First-principles data

## ScAg$_2$ (I4/mmm)
PBEsol results
remark: without LO-TO splitting
highest zone-center phonon frequency: 219 cm-1

## ScInAl2N4 (R3m)
PBEsol results
remark: without LO-TO splitting
highest zone-center phonon frequency: 711 cm-1

## Au$_2$Bi (Fd-3m), pressurized to 4 GPa
PET-OMAD-S (machine-learned potential) results
remark: without LO-TO splitting
highest zone-center phonon frequency: 204 cm-1

## CaF2-type nickel disilicide, (001) biaxial strain, ε = +1.2%
GFN1-xTB (tight binding) results
remark: without LO-TO splitting
highest zone-center phonon frequency: 221 cm-1

## Ga3NP2 (P3m1)
PET-OMat-S (machine-learned potential) results
remark: without LO-TO splitting
highest zone-center phonon frequency: 549 cm-1

## thallium(I) iodate (R3m)
r2SCAN results
remark: without LO-TO splitting
highest zone-center phonon frequency: 748 cm-1

## Ba$_3$Sc$_2$O$_5$S (P4/mmm)
r2SCAN results
remark: without LO-TO splitting
highest zone-center phonon frequency: 715 cm-1

## Al2PAs (P3m1), -2.4% biaxial strain in the (11-20) plane
PBEsol results
remark: without LO-TO splitting
highest zone-center phonon frequency: 432 cm-1